Computed values

We ran r2SCAN+rVV10 on monoclinic Ca-Mg-Cd-Bi compound CaMg<sub>3</sub>Cd<sub>2</sub>Bi<sub>4</sub> (P2/m) and found that its volume is 28.9 Å^3/atom.